formula	symmetry	case	theory	LDA energy relative to the mixture of competing phases [meV atom⁻¹]
Ni5 P2 Sr1	Immm, orthorhombic	compare: mixture	LDA against the same mixture relaxed again	6